DFT results

We ran HSE on Cd$_2$Ti$_2$SnO$_8$ (C2/m, No. 12) and found that its mean distance d$_{avg}$ of the 6 nearest atoms from the Cd site is 2.343 Å.